Calculated properties

[r²SCAN] LaRhGa4 [Cmcm]: resistivity times mean free path along worst axis = 36.3 ×10⁻¹⁶ Ω m²
[r²SCAN+U] Ti7W6O30 [P1]: nearest neighbours (W–O) = 1.78 Å, nearest neighbours (Ti–O) = 1.82 Å
[r²SCAN] SnPt₆Ti [No. 123]: formation energy = -0.67 eV/atom
[GGA-PBEsol] Al₄CdP₄Se [No. 160]: calculated widest gap near the Fermi level = 1.381 eV, calculated gap between filled and empty levels = 1.381 eV
[r²SCAN] Al₃Ag₂LiO₆ [No. 12]: hole mass (harmonic mean over directions) = 1.616 m_e
[r²SCAN] SrTiSi2O7 [Cmcm]: electrons per atom (filled shells, Ti 3d) = 2.0, band centre from the valence band top (filled shells, Ti 3d) = -2.22 eV, electrons per atom (filled shells, Si 3p) = 0.9, band centre from the valence band top (filled shells, Si 3p) = -4.60 eV, electrons per atom (filled shells, O 2p) = 5.1, band centre from the valence band top (filled shells, O 2p) = -2.43 eV
[r²SCAN+rVV10] face-centered cubic Au (111) on rhombohedral NaInS₂ (10-14): shortest distance across = 2.66 Å, interface dipole = 1.09 eV
[r²SCAN+rVV10] Bi₂InLiCs₂ [No. 72]: bulk over shear modulus = 2.12, longitudinal sound speed = 2.18 km/s, transverse sound speed = 1.17 km/s, mean sound speed = 1.31 km/s, Debye temperature = 116 K, minimum lattice thermal conductivity = 0.22 W/(m K)
[r²SCAN+rVV10] Ta3NbMoS10 [R3m]: nearest neighbours (Mo–S) = 2.43 Å, nearest neighbours (Ta–S) = 2.46 Å, nearest neighbours (Nb–S) = 2.47 Å
[HSE06] SrS₃O₉ [No. 4]: electronic permittivity = 2.42, refractive index = 1.55, birefringence = 0.065, reflectance below the gap = 0.047, electronic polarisability = 14.6 Å³ per formula unit
[GGA-PBEsol] Mn₂Ti₄Sc [No. 139], (001)-oriented surface: surface energy = 1.66 J/m2
[r²SCAN+rVV10] rhombohedral NiTiO₃ (0001) on rhombohedral MgTiO₃ (0001): work of separation = 2.74 J/m², shortest distance across = 2.11 Å, interface dipole = 0.853 eV